First-principles data

| Formula | Symmetry | Functional | Remark | Result |
|---|---|---|---|---|
| Ba2Y2Sc6Zn2In2O3 | I4/mmm | DFT-r2SCAN | - | cell volume 751.4 Å³; number of formula units Z 2 |
| BaSrTe2 | R3m | DFT-r2SCAN | - | cell volume (hexagonal axes) 490.4 Å³; number of formula units Z 3 |
| Nb2Pd | Fmmm | DFT-PBEsol | - | cell volume (12 atoms) 196.7 Å³; volume per atom 16.39 Å³ |
| B2 CuSc | Pm-3m | DFT-PBEsol | - | cell volume (Z = 1) 32.85 Å³ |
| CeNi2B2C | I4/mmm | DFT-PBEsol | - | cell volume (Z = 2) 130.3 Å³ |
| PtB | I4/mmm | DFT-PBEsol | - | cell volume 108.4 Å³; number of formula units Z 4; volume per atom 13.55 Å³ |
| AlC2SbZr4 | P-6m2 | PET-MAD-S 1.6 (machine-learned potential) | - | cell volume 141.2 Å³; number of formula units Z 1 |
| ZnGeN2 (zinc germanium nitride) | R3m | RPBE | - | cell volume (hexagonal axes) 149.6 Å³; number of atoms in the cell 12 |
| HfZrSe | P4/nmm | r²SCAN+rVV10 | - | cell volume (6 atoms) 124.9 Å³; volume per atom 20.81 Å³ |
| r-boron nitride | R3m | vdW-DF-cx | - | cell volume (hexagonal axes) 51.48 Å³; number of formula units Z 3 |
| MoW3 | Pm-3n | DFT (LDA) | - | cell volume 124.0 Å³; number of atoms in the cell 8 |
| L12 NiPt3 | Pm-3m | DFT-PBEsol | - | cell volume 55.98 Å³; number of atoms in the cell 4 |
| As4Hf5 | I4/m | DFT-r2SCAN | - | cell volume 403.2 Å³; number of atoms in the cell 18 |
| Hf3Te8Ti | R-3m | rev-vdW-DF2 | - | cell volume (hexagonal axes) 1114 Å³; number of atoms in the cell 36 |
| BiInS3 | Cmc21 | rVV10 | - | cell volume (20 atoms) 551.8 Å³ |
| orthorhombic potassium niobate | - | r²SCAN+rVV10 | - | cell volume 128.7 Å³; number of atoms in the cell 10 |
| P2Tc4Y | Cmmm | DFT-r2SCAN | - | cell volume (Z = 2) 217.0 Å³; volume per atom 15.50 Å³ |
| Al2AuLa2 | C2/m | DFT-r2SCAN | - | cell volume (Z = 4) 513.6 Å³ |
| Ba2NaO12Sr2Ta3 | Fmmm | MACE-MPA-0 (machine-learned potential) | - | cell volume (Z = 4) 1143 Å³; volume per atom 14.29 Å³ |
| In6N2PSb3 | Cm | DFT-PBEsol | - | cell volume (Z = 2) 624.0 Å³; volume per atom 26.00 Å³ |
| Ir2Ru3Si4Zn | P2_12_12_1 | DFT-r2SCAN | - | cell volume 532.4 Å³; number of atoms in the cell 40 |
| YSeCl | Pmmn | vdW-DF-cx | - | cell volume (6 atoms) 169.6 Å³ |
| In2MnZnF6 | Fm-3m | LDA+U | - | cell volume (Z = 4) 550.0 Å³ |
| Ge2Si2TaZr3 | Fmmm | PET-OMAD-S (machine-learned potential) | - | cell volume (Z = 4) 561.4 Å³ |
| Ge3SSeTe4 | P3m1 | BEEF-vdW | doubtful: it relaxed to a cell whose proportions differ from the given one's by over 8% | cell volume 265.5 Å³; number of formula units Z 1; volume per atom 29.50 Å³ |
| zinc-blende SnC | F-43m | PET-MAD-S 1.6+D3(BJ) (machine-learned potential) | - | cell volume 127.5 Å³; number of formula units Z 4 |
| Ga3AlBSb5 | R3m | PET-OMat-S (machine-learned potential) | - | cell volume (hexagonal axes) 830.4 Å³; number of atoms in the cell 30; volume per atom 27.68 Å³ |
| HgSTeZn | P3m1 | PET-OMat-S (machine-learned potential) | - | cell volume 112.8 Å³; number of atoms in the cell 4 |
| CuPm | Cmcm | DFT-r2SCAN | - | cell volume 183.5 Å³; number of formula units Z 4; volume per atom 22.94 Å³ |
| In2Pb | Fm-3m | DFT-PBEsol | - | cell volume 381.1 Å³; number of atoms in the cell 12 |
| CoGaLa2O6 | R-3 | DFT-r2SCAN | - | cell volume (hexagonal axes) 340.2 Å³; number of atoms in the cell 30; volume per atom 11.34 Å³ |
| Cu2SiS3 | Cmc21 | DFT-PBEsol | - | cell volume 409.4 Å³; number of formula units Z 4; volume per atom 17.06 Å³ |